crystal; method; remark; result
bilayer with BiOBr on top of In2Se3-tet; r2SCAN+rVV10; -; "binding energy 11.1 meV/Å²; spacing 3.48 Å"
Mo0.75W0.25Te2 on PtSeS; r2SCAN+rVV10; -; "binding energy 16.1 meV/Å²; spacing 3.56 Å; interface dipole -0.218 eV"
bilayer with HfSSe on top of PdSe2; r2SCAN+rVV10; -; "binding energy 14.25 meV/Å²; spacing 3.305 Å; interface dipole 0.047 eV"
WSTe on phosphorene; r2SCAN+rVV10; -; "binding energy 18.8 meV/Å²; spacing 3.73 Å; interface dipole -0.155 eV"
bilayer with ZnPS3 on top of HfS2; r2SCAN+rVV10; -; "binding energy 13.9 meV/Å²; spacing 3.42 Å; interface dipole -0.0559 eV"
HfSSe on WTe2; r2SCAN+rVV10; unreliable, as it has next to no gap; "binding energy 15.81 meV/Å²; spacing 3.665 Å; interface dipole 0.156 eV"
bilayer with HfSe2 on top of WS2; r2SCAN+rVV10; -; "binding energy 15.8 meV/Å²; spacing 3.40 Å; interface dipole 0.0280 eV"
bilayer with WS2 on top of BiTeCl; r2SCAN+rVV10; unreliable, as it has next to no gap; "binding energy 12.41 meV/Å²; spacing 3.312 Å"